Cs₃MnH₆ (Fm3̄m); r2SCAN; site moments (Mn) 3.00 μB
amorphous Si60Al27B13 oxide; r2SCAN+rVV10 (remark: a learned potential made the glass; this method failed its lab check; its conductivities tend to be low); Allen-Feldman thermal conductivity at 300 K 0.893 W/(m K); thermal diffusivity at 300 K 0.502 mm²/s
rhombohedral YOF(0001)/hexagonal ZnO(0001)A heterointerface; r2SCAN+rVV10 with HSE06 band edges; valence offset (film less substrate) -0.10 eV; conduction offset (film less substrate) 4.04 eV
LaPtPdGa₂ (100) surface (P4/nmm), 8.6 Å thick film; HSE12s; density of states within about 0.2 eV of the Fermi level 0.546 states/eV per atom
NaV₂Cl₆ (C2/m); r2SCAN+U; spin polarisation of current 100 %
Sc₁₀Ga₃Bi₃ (P6̄2m); r2SCAN; bulk modulus 75 GPa
amorphous Hf–Al–Ti–O (18 at.% Hf, 12 at.% Al, 5.3 at.% Ti and 64.7 at.% O); r2SCAN+rVV10 (remark: a learned potential made the glass); density 7.01 g/cm³
Mn₃Co₂IrSi₆ (C2/m); SevenNet-0 (machine-learned potential); bulk modulus 188 GPa
ammonium heptafluoroprotactinate ((NH₄)₂PaF₇) (P2₁/c); r2SCAN+rVV10 shifted to the HSE06 gap; refractive index at long wavelengths 1.56; electronic permittivity 2.42; refractive index at 589 nm 1.57; birefringence at long wavelengths 0.029; birefringence at 589 nm 0.032; Abbe number 57
BiScRuO₆ (P3̄1c); r2SCAN; states at the Fermi level per eV per atom of its element (Bi 6s) 0.096; states at the Fermi level per eV per atom of its element (Bi 6p) 0.007; states at the Fermi level per eV per atom of its element (Sc 3d) 0.017; states at the Fermi level per eV per atom of its element (Ru 4d) 0.27; states at the Fermi level per eV per atom of its element (O 2p) 0.11
Ba2Zr7O16 (R-3); HSE06; theoretical least direct gap 5.67 eV; theoretical band gap with spin-orbit coupling 5.43 eV
Ir₃CuAl₄ (P4/mmm); r2SCAN; volume 13.3 Å³/atom